Calculated properties

Q: What does r²SCAN give for Mg2PdAu5Zn2Al2 (space group P-3m1)?
A: The unit cell volume (Z = 1) is 191.4 Å³.

Q: What does DFT-LDA give for CuO2Sn (space group P4mm) (remark: doubtful: it relaxed to a cell whose proportions differ from the given one's by over 8%)?
A: The unit cell volume (4 atoms) is 54.65 Å³.

Q: What does r²SCAN give for magnesium hexafluorostannate (space group R-3)?
A: The cell volume (hexagonal axes) is 316.1 Å³, the number of atoms in the cell is 24 and the volume per atom is 13.17 Å³.

Q: What does PET-OMat-S (machine-learned potential) give for CdO2Zn (space group Cm)?
A: The cell volume is 350.0 Å³ and the number of formula units Z is 6.

Task: estimate the revPBE result for MgCdSe2 (space group P3m1).
Answer: cell volume 116.0 Å³ and number of formula units Z 1

Q: What does r²SCAN give for Mo2As3 (space group P21/m)?
A: The unit-cell volume is 181.1 Å³ and the number of formula units Z is 2.

Q: What does r²SCAN give for CrFe3Pd12 (space group P4/mmm)?
A: The volume of the conventional unit cell is 231.8 Å³ and the number of formula units Z is 1.

Task: estimate the GGA-PBEsol result for MgS2 (space group C2/m).
Answer: volume of the unit cell 121.4 Å³, number of atoms in the cell 6 and volume per atom 20.23 Å³

Task: estimate the r2SCAN+D4 result for InSbSe (space group Pm).
Answer: cell volume 203.1 Å³ and number of formula units Z 2

Task: estimate the PET-OMat-S (machine-learned potential) result for HfGeSi (space group C2/c).
Answer: unit-cell volume 205.0 Å³ and number of formula units Z 4

Task: estimate the GGA-PBE result for rock-salt ZrC (space group Fm-3m).
Answer: conventional cell volume 103.8 Å³ and number of formula units Z 4

Q: What does PET-MAD-S 1.6+D3(BJ) (machine-learned potential) give for Br3IPdRb2 (space group Amm2)?
A: The unit cell volume (14 atoms) is 525.4 Å³ and the volume per atom is 37.53 Å³.

Task: estimate the r²SCAN result for BLaS3 (space group Pna21).
Answer: cell volume 425.8 Å³, number of formula units Z 4 and volume per atom 21.29 Å³

Q: What does GGA-PBEsol give for AuF5Hg (space group C2/m)?
A: The unit cell volume (Z = 2) is 236.1 Å³ and the volume per atom is 16.87 Å³.

Task: estimate the r²SCAN result for TiW8 (space group I4/mmm).
Answer: unit-cell volume 286.5 Å³ and number of atoms in the cell 18

Q: What does GGA-PBEsol give for Co3Si4V (space group R3)?
A: The cell volume (hexagonal axes) is 270.2 Å³ and the number of atoms in the cell is 24.

Q: What does GGA-PBEsol give for Ge3Sn3N8 (space group Pm)?
A: The cell volume V (14 atoms) is 198.8 Å³.

Task: estimate the GGA-PBEsol result for KCuS (space group Pnma).
Answer: unit cell volume 344.6 Å³, number of formula units Z 4 and volume per atom 28.72 Å³

Q: What does DFT-LDA give for LiNb2O6Rb (space group R3) (remark: doubtful: this method may have relaxed the cell to another structure than the given one)?
A: The conventional cell volume (hexagonal axes) is 462.3 Å³, the number of formula units Z is 3 and the volume per atom is 15.41 Å³.

Q: What does r²SCAN give for Cr3RbS5 (space group C2/m)?
A: The conventional cell volume is 704.5 Å³ and the number of formula units Z is 4.

Q: What does HSE06+D3 give for Ag2Al2STe3 (space group C2)?
A: The cell volume V is 427.8 Å³ and the number of formula units Z is 2.

Q: What does r²SCAN give for PtTiW2 (space group Ama2)?
A: The unit-cell volume is 250.6 Å³ and the number of atoms in the cell is 16.

Q: What does GGA-PBEsol give for Hf3N2 (space group R3m)?
A: The unit cell volume (hexagonal axes) is 204.5 Å³, the number of atoms in the cell is 15 and the volume per atom is 13.63 Å³.

Task: estimate the GGA-PBEsol result for CdMnTe3Zn (space group Imm2).
Answer: cell volume 368.9 Å³ and number of formula units Z 2

Q: What does GGA-PBEsol give for BInTi (space group P-6m2)?
A: The unit-cell volume (Z = 2) is 87.30 Å³.

Q: What does vdW-DF3-opt1 give for Br2IK (space group P63/mmc)?
A: The unit cell volume (Z = 2) is 359.0 Å³ and the volume per atom is 44.88 Å³.

Q: What does MACE-MPA-0 (machine-learned potential) give for CIn2S (space group R3m)?
A: The conventional cell volume (hexagonal axes) is 255.5 Å³ and the number of formula units Z is 3.

Q: What does PET-OMAD-S (machine-learned potential) give for ZrTiZn2Si4 (space group P4mm)?
A: The conventional cell volume is 117.8 Å³, the number of formula units Z is 1 and the volume per atom is 14.72 Å³.

Task: estimate the r²SCAN result for Fe3RuSi4 (space group P4/mmm).
Answer: volume of the unit cell 86.08 Å³ and number of formula units Z 1

Q: What does r²SCAN give for AuInPd4 (space group Cmmm)?
A: The cell volume V is 192.8 Å³ and the number of formula units Z is 2.

Q: What does PBEsol0 give for BaSr4N2S2 (space group C2/m)?
A: The volume of the conventional unit cell is 453.5 Å³ and the number of atoms in the cell is 18.

Q: What does r²SCAN give for delta-NiIn (space group Pm-3m)?
A: The unit cell volume is 30.20 Å³, the number of atoms in the cell is 2 and the volume per atom is 15.10 Å³.